DFT results

* orthorhombic CrNbSe4 (chromium niobium selenide) (Cmmm): DFT-PBE (remark: another spin order may be lower) total magnetic moment per formula unit 2.64 μB